compound; space group; system; functional; result
CrPSeS3; C2/m; at 300 K; r2SCAN+rVV10; "lattice thermal conductivity κ_L in the a direction 15 W/(m K); phonon thermal conductivity along b 9.4 W/(m K); lattice thermal conductivity κ_l in the c direction 2.0 W/(m K)"
MgNi2F6; P-31m; at 300 K; r2SCAN+U; "κ_L 11 W/(m K); lattice thermal conductivity without isotope scattering 11 W/(m K); polycrystalline lattice thermal conductivity (100 nm grain size) 8.1 W/(m K); lattice component of thermal diffusivity 3.5 mm²/s; C_V per unit volume 3.17 MJ/(m³ K); heat-capacity-weighted relative anharmonic linewidth (% of phonon frequency) 1.2"
W3MoSe6S2; P3m1; at 300 K; r2SCAN+rVV10; "κ_L 49 W/(m K); lattice thermal conductivity without isotope scattering 55 W/(m K); polycrystalline lattice thermal conductivity (100 nm grain size) 18 W/(m K); lattice component of thermal diffusivity 26 mm²/s; C_V per unit volume 1.87 MJ/(m³ K); heat-capacity-weighted relative anharmonic linewidth (% of phonon frequency) 0.21"
MgMnO2; R-3m; at 300 K; r2SCAN+U; "lattice thermal conductivity κ_L in the a direction 15 W/(m K); phonon thermal conductivity along b 15 W/(m K); lattice thermal conductivity κ_l in the c direction 13 W/(m K)"
Zn2SnSe4; I-42m; at 300 K; r2SCAN+rVV10; "lattice thermal conductivity κ_L in the a direction 4.9 W/(m K); phonon thermal conductivity along b 4.9 W/(m K); lattice thermal conductivity κ_l in the c direction 7.2 W/(m K)"
orthorhombic silicon diphosphide; Pnma; at 300 K; r2SCAN+rVV10; "lattice thermal conductivity κ_L in the a direction 16 W/(m K); phonon thermal conductivity along b 99 W/(m K); lattice thermal conductivity κ_l in the c direction 3.5 W/(m K)"
Ba3Al10GeO20; C2/m; at 600 K; DFT-r2SCAN; "lattice thermal conductivity κ_L in the a direction 3.0 W/(m K); phonon thermal conductivity along b 2.5 W/(m K); lattice thermal conductivity κ_l in the c direction 3.4 W/(m K)"
Li2Ba2US5; C2/m; at 300 K; DFT-r2SCAN; "lattice thermal conductivity κ_L in the a direction 2.3 W/(m K); phonon thermal conductivity along b 4.1 W/(m K); lattice thermal conductivity κ_l in the c direction 1.6 W/(m K)"